Calculated properties

[r2SCAN with spin–orbit coupling] orthorhombic (H3O)2H2P2O6 (Pccn): VB spin splitting = 0.00 meV, spin-splitting coefficient αVB = 0.00 eV Å, energy separation of the spin-split conduction bands = 0.00 meV, k-linear conduction-band spin-splitting coefficient = 0.00 eV Å
[r2SCAN with spin–orbit coupling] orthorhombic LiBaLuSe3 (Cmcm): VB spin splitting = 0.00 meV, spin-splitting coefficient αVB = 0.00 eV Å, energy separation of the spin-split conduction bands = 0.00 meV, k-linear conduction-band spin-splitting coefficient = 0.00 eV Å
[r2SCAN with spin–orbit coupling] triclinic ordered LaSe1.75S0.25 (P1): VB spin splitting = 0.00 meV, spin-splitting coefficient αVB = 0.06 eV Å, energy separation of the spin-split conduction bands = 0.00 meV
[r2SCAN with spin–orbit coupling] monoclinic FrSrAsO4 (P21/m): VB spin splitting = 0.00 meV, spin-splitting coefficient αVB = 0.00 eV Å, energy separation of the spin-split conduction bands = 0.00 meV, k-linear conduction-band spin-splitting coefficient = 0.00 eV Å